| Formula | Symmetry | Case | Method | Density of states N(E) averaged over approximately EF ± 0.4 eV [states/eV per atom] |
|---|---|---|---|---|
| AuCu2GaTe4 | #38 | - | DFT (r2SCAN) | 0.429 |
| Sc6Bi2SbSe3 | C2/m | - | N12 | 0.537 |
| Pd6CuIn5 | #12 | neutral vacant indium site (Va_In) (site 2 of 3), cell size N_atoms = 24 | hybrid DFT (HSE06) | 0.295 |
| Hf3InN2 | #194 | P = 16 GPa | DFT-PBEsol | 0.411 |